First-principles data

Ti6MoRh5 (space group Cmmm) / r2SCAN / plasma energy ħω_p 4.04 eV / Fermi-surface rms average of vF 3.17 ×10⁵ m/s / product of electrical resistivity ρ and carrier mean free path λ 10.3 ×10⁻¹⁶ Ω m² / lowest Drude plasma frequency 3.70 eV / ωp,max 4.64 eV / figure of merit ρλ along the optimal transport axis 8.09 ×10⁻¹⁶ Ω m²
TmNiAl4 (space group Cmcm) / r2SCAN / plasma energy ħω_p 4.47 eV / Fermi-surface rms average of vF 6.22 ×10⁵ m/s / product of electrical resistivity ρ and carrier mean free path λ 16.5 ×10⁻¹⁶ Ω m² / lowest Drude plasma frequency 2.83 eV / ωp,max 5.34 eV / figure of merit ρλ along the optimal transport axis 12.0 ×10⁻¹⁶ Ω m²
CrCoH (space group Pmma) / r2SCAN / plasma energy ħω_p 2.72 eV / Fermi-surface rms average of vF 2.82 ×10⁵ m/s / product of electrical resistivity ρ and carrier mean free path λ 19.4 ×10⁻¹⁶ Ω m² / lowest Drude plasma frequency 2.39 eV / ωp,max 3.01 eV / figure of merit ρλ along the optimal transport axis 16.1 ×10⁻¹⁶ Ω m²
CaY2Ag2 (space group P4/mbm) / r2SCAN / plasma energy ħω_p 2.54 eV / Fermi-surface rms average of vF 2.50 ×10⁵ m/s / product of electrical resistivity ρ and carrier mean free path λ 21.0 ×10⁻¹⁶ Ω m² / lowest Drude plasma frequency 2.50 eV / ωp,max 2.63 eV / figure of merit ρλ along the optimal transport axis 20.5 ×10⁻¹⁶ Ω m²
MgCuAuIn (space group F-43m) / r2SCAN / plasma energy ħω_p 8.05 eV / Fermi-surface rms average of vF 13.5 ×10⁵ m/s / product of electrical resistivity ρ and carrier mean free path λ 10.6 ×10⁻¹⁶ Ω m²
La6Mg5Sn (space group Cmmm) / r2SCAN / plasma energy ħω_p 2.18 eV / Fermi-surface rms average of vF 2.41 ×10⁵ m/s / product of electrical resistivity ρ and carrier mean free path λ 26.7 ×10⁻¹⁶ Ω m² / lowest Drude plasma frequency 1.87 eV / ωp,max 2.35 eV / figure of merit ρλ along the optimal transport axis 23.2 ×10⁻¹⁶ Ω m²
NbNiPt2 (space group Pmmn) / r2SCAN / plasma energy ħω_p 3.89 eV / Fermi-surface rms average of vF 4.15 ×10⁵ m/s / product of electrical resistivity ρ and carrier mean free path λ 14.9 ×10⁻¹⁶ Ω m² / lowest Drude plasma frequency 2.80 eV / ωp,max 4.57 eV / figure of merit ρλ along the optimal transport axis 10.9 ×10⁻¹⁶ Ω m²
MgPd6Te2 (space group P-62m) / r2SCAN / plasma energy ħω_p 3.54 eV / Fermi-surface rms average of vF 4.55 ×10⁵ m/s / product of electrical resistivity ρ and carrier mean free path λ 19.8 ×10⁻¹⁶ Ω m² / lowest Drude plasma frequency 3.32 eV / ωp,max 3.94 eV / figure of merit ρλ along the optimal transport axis 16.8 ×10⁻¹⁶ Ω m²
La2P3 (space group R-3m) / r2SCAN / plasma energy ħω_p 4.12 eV / Fermi-surface rms average of vF 7.93 ×10⁵ m/s / product of electrical resistivity ρ and carrier mean free path λ 23.9 ×10⁻¹⁶ Ω m² / lowest Drude plasma frequency 1.04 eV / ωp,max 4.99 eV / figure of merit ρλ along the optimal transport axis 16.3 ×10⁻¹⁶ Ω m²
Cu3Zn (space group I4/mmm) / r2SCAN / plasma energy ħω_p 9.40 eV / Fermi-surface rms average of vF 12.1 ×10⁵ m/s / product of electrical resistivity ρ and carrier mean free path λ 6.77 ×10⁻¹⁶ Ω m² / lowest Drude plasma frequency 9.28 eV / ωp,max 9.64 eV / figure of merit ρλ along the optimal transport axis 6.45 ×10⁻¹⁶ Ω m²
Y3PtSi3 (space group Imm2) / r2SCAN / plasma energy ħω_p 2.69 eV / Fermi-surface rms average of vF 3.05 ×10⁵ m/s / product of electrical resistivity ρ and carrier mean free path λ 22.2 ×10⁻¹⁶ Ω m² / lowest Drude plasma frequency 1.78 eV / ωp,max 3.26 eV / figure of merit ρλ along the optimal transport axis 16.2 ×10⁻¹⁶ Ω m²
LaScPt2Cu (space group I-4m2) / r2SCAN / plasma energy ħω_p 3.79 eV / Fermi-surface rms average of vF 4.96 ×10⁵ m/s / product of electrical resistivity ρ and carrier mean free path λ 17.6 ×10⁻¹⁶ Ω m² / lowest Drude plasma frequency 3.70 eV / ωp,max 3.97 eV / figure of merit ρλ along the optimal transport axis 15.7 ×10⁻¹⁶ Ω m²
YbHg2 (space group P6/mmm) / r2SCAN / plasma energy ħω_p 4.16 eV / Fermi-surface rms average of vF 4.81 ×10⁵ m/s / product of electrical resistivity ρ and carrier mean free path λ 14.6 ×10⁻¹⁶ Ω m² / lowest Drude plasma frequency 3.73 eV / ωp,max 4.91 eV / figure of merit ρλ along the optimal transport axis 11.8 ×10⁻¹⁶ Ω m²
Y2NiCu3Ge4 (space group P-4m2) / r2SCAN / plasma energy ħω_p 4.94 eV / Fermi-surface rms average of vF 6.42 ×10⁵ m/s / product of electrical resistivity ρ and carrier mean free path λ 13.6 ×10⁻¹⁶ Ω m² / lowest Drude plasma frequency 4.27 eV / ωp,max 5.25 eV / figure of merit ρλ along the optimal transport axis 12.0 ×10⁻¹⁶ Ω m²
Hf6CuSb2 (space group P-62m) / r2SCAN / plasma energy ħω_p 3.08 eV / Fermi-surface rms average of vF 3.39 ×10⁵ m/s / product of electrical resistivity ρ and carrier mean free path λ 18.2 ×10⁻¹⁶ Ω m² / lowest Drude plasma frequency 1.58 eV / ωp,max 4.85 eV / figure of merit ρλ along the optimal transport axis 7.51 ×10⁻¹⁶ Ω m²
CaSc5S6 (space group C2/m) / r2SCAN / plasma energy ħω_p 4.40 eV / Fermi-surface rms average of vF 5.52 ×10⁵ m/s / product of electrical resistivity ρ and carrier mean free path λ 15.0 ×10⁻¹⁶ Ω m² / lowest Drude plasma frequency 3.78 eV / ωp,max 4.94 eV / figure of merit ρλ along the optimal transport axis 12.2 ×10⁻¹⁶ Ω m²
La2Ni4Si3P (space group P4mm) / r2SCAN / plasma energy ħω_p 4.24 eV / Fermi-surface rms average of vF 4.39 ×10⁵ m/s / product of electrical resistivity ρ and carrier mean free path λ 13.0 ×10⁻¹⁶ Ω m² / lowest Drude plasma frequency 3.84 eV / ωp,max 4.94 eV / figure of merit ρλ along the optimal transport axis 11.5 ×10⁻¹⁶ Ω m²
Ag3Ga (space group Pmmn) / r2SCAN / plasma energy ħω_p 7.57 eV / Fermi-surface rms average of vF 11.3 ×10⁵ m/s / product of electrical resistivity ρ and carrier mean free path λ 10.1 ×10⁻¹⁶ Ω m² / lowest Drude plasma frequency 7.16 eV / ωp,max 8.25 eV / figure of merit ρλ along the optimal transport axis 8.77 ×10⁻¹⁶ Ω m²
YMg2Ni9 (space group R-3m) / r2SCAN / plasma energy ħω_p 3.49 eV / Fermi-surface rms average of vF 3.02 ×10⁵ m/s / product of electrical resistivity ρ and carrier mean free path λ 13.9 ×10⁻¹⁶ Ω m² / lowest Drude plasma frequency 3.14 eV / ωp,max 3.65 eV / figure of merit ρλ along the optimal transport axis 13.0 ×10⁻¹⁶ Ω m²
CaScZrPt2 (space group I-4m2) / r2SCAN / plasma energy ħω_p 3.12 eV / Fermi-surface rms average of vF 3.33 ×10⁵ m/s / product of electrical resistivity ρ and carrier mean free path λ 18.0 ×10⁻¹⁶ Ω m² / lowest Drude plasma frequency 3.04 eV / ωp,max 3.28 eV / figure of merit ρλ along the optimal transport axis 16.3 ×10⁻¹⁶ Ω m²
YAg3Al2 (space group Cmcm) / r2SCAN / plasma energy ħω_p 4.17 eV / Fermi-surface rms average of vF 5.10 ×10⁵ m/s / product of electrical resistivity ρ and carrier mean free path λ 16.4 ×10⁻¹⁶ Ω m² / lowest Drude plasma frequency 3.90 eV / ωp,max 4.34 eV / figure of merit ρλ along the optimal transport axis 15.2 ×10⁻¹⁶ Ω m²
Hf2ZrFe9 (space group R-3m) / r2SCAN / plasma energy ħω_p 3.21 eV / Fermi-surface rms average of vF 3.78 ×10⁵ m/s / product of electrical resistivity ρ and carrier mean free path λ 18.8 ×10⁻¹⁶ Ω m² / lowest Drude plasma frequency 2.91 eV / ωp,max 3.35 eV / figure of merit ρλ along the optimal transport axis 17.2 ×10⁻¹⁶ Ω m²
Au3Zn2Ga2 (space group C2/m) / r2SCAN / plasma energy ħω_p 7.29 eV / Fermi-surface rms average of vF 11.1 ×10⁵ m/s / product of electrical resistivity ρ and carrier mean free path λ 10.7 ×10⁻¹⁶ Ω m² / lowest Drude plasma frequency 6.60 eV / ωp,max 7.94 eV / figure of merit ρλ along the optimal transport axis 9.32 ×10⁻¹⁶ Ω m²
rock salt scandium bismuthide (space group Fm-3m) / r2SCAN+rVV10 / plasma energy ħω_p 2.57 eV / Fermi-surface rms average of vF 6.67 ×10⁵ m/s / product of electrical resistivity ρ and carrier mean free path λ 51.0 ×10⁻¹⁶ Ω m²
Ni2VS4 (space group Imma) / r2SCAN / plasma energy ħω_p 1.63 eV / Fermi-surface rms average of vF 2.35 ×10⁵ m/s / product of electrical resistivity ρ and carrier mean free path λ 48.9 ×10⁻¹⁶ Ω m² / lowest Drude plasma frequency 1.38 eV / ωp,max 1.80 eV / figure of merit ρλ along the optimal transport axis 41.1 ×10⁻¹⁶ Ω m²
Pd3Bi2As2 (space group P2_1/c) / r2SCAN / plasma energy ħω_p 3.52 eV / Fermi-surface rms average of vF 4.53 ×10⁵ m/s / product of electrical resistivity ρ and carrier mean free path λ 19.4 ×10⁻¹⁶ Ω m² / lowest Drude plasma frequency 3.39 eV / ωp,max 3.61 eV / figure of merit ρλ along the optimal transport axis 18.5 ×10⁻¹⁶ Ω m²
MnZrSe4 (space group P2/m) / r2SCAN+rVV10 / plasma energy ħω_p 0.32 eV / Fermi-surface rms average of vF 1.73 ×10⁵ m/s / product of electrical resistivity ρ and carrier mean free path λ 973 ×10⁻¹⁶ Ω m² / lowest Drude plasma frequency 0.16 eV / ωp,max 0.41 eV / figure of merit ρλ along the optimal transport axis 615 ×10⁻¹⁶ Ω m²
TaZn2In (space group P4/mmm) / r2SCAN / plasma energy ħω_p 5.03 eV / Fermi-surface rms average of vF 8.57 ×10⁵ m/s / product of electrical resistivity ρ and carrier mean free path λ 17.8 ×10⁻¹⁶ Ω m² / lowest Drude plasma frequency 4.96 eV / ωp,max 5.17 eV / figure of merit ρλ along the optimal transport axis 16.6 ×10⁻¹⁶ Ω m²
Y2Ir3ZnGe4 (space group P-4m2) / r2SCAN / plasma energy ħω_p 4.21 eV / Fermi-surface rms average of vF 5.11 ×10⁵ m/s / product of electrical resistivity ρ and carrier mean free path λ 15.1 ×10⁻¹⁶ Ω m² / lowest Drude plasma frequency 2.43 eV / ωp,max 4.86 eV / figure of merit ρλ along the optimal transport axis 11.4 ×10⁻¹⁶ Ω m²
VW4Mo (space group C2/m) / r2SCAN / plasma energy ħω_p 6.42 eV / Fermi-surface rms average of vF 7.91 ×10⁵ m/s / product of electrical resistivity ρ and carrier mean free path λ 10.2 ×10⁻¹⁶ Ω m² / lowest Drude plasma frequency 6.29 eV / ωp,max 6.51 eV / figure of merit ρλ along the optimal transport axis 9.79 ×10⁻¹⁶ Ω m²
Ce2RhN3 (space group Immm) / r2SCAN / plasma energy ħω_p 1.83 eV / Fermi-surface rms average of vF 1.93 ×10⁵ m/s / product of electrical resistivity ρ and carrier mean free path λ 30.9 ×10⁻¹⁶ Ω m² / lowest Drude plasma frequency 0.43 eV / ωp,max 2.27 eV / figure of merit ρλ along the optimal transport axis 19.8 ×10⁻¹⁶ Ω m²
ZrMnRh2 (space group Fm-3m) / r2SCAN / plasma energy ħω_p 3.60 eV / Fermi-surface rms average of vF 5.12 ×10⁵ m/s / product of electrical resistivity ρ and carrier mean free path λ 21.4 ×10⁻¹⁶ Ω m² / current spin polarization 46 %